Calculated properties

| Formula | Symmetry | Method | Result |
|---|---|---|---|
| Ga4TeSeS2 | P3m1 | PBE+D3(BJ) | unit cell volume 194.1 Å³; number of atoms in the cell 8 |
| NbTaAs2O10 | Amm2 | HSE06 | conventional cell volume (28 atoms) 411.6 Å³ |
| Ga2Zr6P | P-62m | PET-MAD-S 1.6 (machine-learned potential) | cell volume V (9 atoms) 181.0 Å³ |
| TiHf2S6 | P-3m1 | PET-OMat-S+D3(BJ) (machine-learned potential) | volume of the unit cell 184.6 Å³; number of atoms in the cell 9 |
| Sc9In3N2 | P-3m1 | PET-MAD-S 1.6 (machine-learned potential) | unit-cell volume 269.5 Å³; number of formula units Z 1 |
| NbMo2 | P4/mmm | r2SCAN | conventional cell volume (6 atoms) 97.96 Å³ |
| RuCo | Pm-3m | LDA | unit-cell volume (Z = 1) 23.41 Å³ |
| Ag3Ca3AsP2 | P-62c | PET-OMat-S (machine-learned potential) | volume of the conventional unit cell (18 atoms) 373.5 Å³ |